Computed values

When NaCl-type lutetium bismuthide is calculated with r2SCAN meta-GGA, the unit cell volume is 239.1 Å³, the number of atoms in the cell is 8 and the volume per atom is 29.89 Å³.